With r2SCAN+rVV10 shifted to the HSE06 gap, we obtain for trigonal Cl6RuTlZn (space group P312) a long-wavelength index of refraction of 2.02, a high-frequency relative permittivity of 4.07, an optical constant n at 589 nm of 2.24, an optical birefringence (λ → ∞) of 0.060, an optical anisotropy Δn (589 nm) of 0.284 and a photon energy at which the direct absorption coefficient reaches 1 μm⁻¹ of 1.89 eV.